DFT results

crystal, symmetry, method, result
Mg₂SnGeN₄, Pmn2₁, r²SCAN+rVV10, conventional cell volume 202.9 Å³; number of formula units Z 2
Ti₂MoAl₃, Cmmm, LDA, conventional cell volume (12 atoms) 179.5 Å³; volume per atom 14.96 Å³
TiMo₄Ge₃, I4/mmm, r²SCAN, conventional cell volume (Z = 2) 243.3 Å³
Ag₁₃Sb₂, P1̄, r²SCAN, conventional cell volume 276.0 Å³; number of formula units Z 1